First-principles data

We ran r²SCAN+U+rVV10 on triclinic Fe3(HPO4)(H2PO4)(OH)6·6H2O (No. 1) and found that its energy gain ΔE of the lowest spin order identified, collinear or noncollinear, vs. the candidate's own order is 11.4 meV per magnetic atom, its non-collinear energy gain ΔE at fixed cell and atomic positions is 10.6 meV per magnetic atom, its angle between the closest noncollinear magnetic moments is 120 deg, its noncollinear stabilization energy relative to the most stable collinear configuration is 11.4 meV per magnetic atom, its energy gain of noncoplanar order over the lowest coplanar or collinear state is 0.0 meV per magnetic atom and its energy of the FM state above the lowest magnetic order (collinear or noncollinear) is 100 meV per magnetic atom.